Computed values

| formula | symmetry | method | result |
|---|---|---|---|
| sodium lead neptunium bromide NaPb2NpBr8 | P2/m | r2SCAN+rVV10 | effective mass of holes at an angle of 9° to [101] 3.1 m_e; effective mass of holes at an angle of 12° to [10−1] 28 m_e |
| C2H3CdCl2N3S | P21/c | r2SCAN+rVV10 | hole effective mass m_h* at 4° from [100] 3.8 m_e; b-axis hole effective mass 8.9 m_e; effective hole mass along a direction tilted 4° from the normal to the a–b plane 36 m_e |
| NaH2SI | Pmma | r2SCAN+rVV10 | hole effective mass along the c axis 1.5 m_e; b-axis hole effective mass 1.5 m_e; hole effective mass along the a axis 3.9 m_e |
| MnSnGeO5 | C2/c | r2SCAN+U | b-axis hole effective mass 5.7 m_e; m_h at 3° to the (100) plane normal 12 m_e; hole effective mass at 3 degrees from the crystallographic c direction 28 m_e |
| thallium silver protactinium selenide Tl2Ag2PaSe4 | C2/m | r2SCAN+rVV10 | b-axis hole effective mass 36 m_e |
| strontium yttrium gallium oxide SrYGa3O7 | Cmm2 | DFT-r2SCAN | b-axis hole effective mass 2.4 m_e; hole effective mass along the a axis 4.8 m_e; hole effective mass along the c axis 14 m_e |
| strontium iridium arsenide SrIr2As2 | P3221 | DFT-r2SCAN | ab-plane hole mass 0.75 m_e; hole effective mass along the c axis 0.40 m_e |
| lithium copper zirconium selenide LiCuZrSe3 | P21/m | DFT-r2SCAN | b-axis hole effective mass 0.33 m_e; effective mass of holes at an angle of 19° to [101] 3.1 m_e; effective mass of holes at an angle of 8° to [10−1] 12 m_e |
| CuPO3F·2H2O | P21/c | r2SCAN+rVV10 | hole effective mass along the c axis 4.4 m_e; b-axis hole effective mass 7.0 m_e |
| K3Ag2HP4O14 | P-1 | DFT-r2SCAN | hole effective mass along the a axis 1.2 m_e |
| radium platinum sulfide RaPt2S4 | P21/m | DFT-r2SCAN | hole effective mass m_h* at 2° from [100] 1.3 m_e; b-axis hole effective mass 2.0 m_e; effective hole mass along a direction tilted 2° from the normal to the a–b plane 2.3 m_e |
| AmTa2O7 | C2/m | DFT-r2SCAN | b-axis hole effective mass 8.0 m_e; hole effective mass at 14 degrees from the crystallographic c direction 9.8 m_e; m_h at 14° to the (100) plane normal 11 m_e |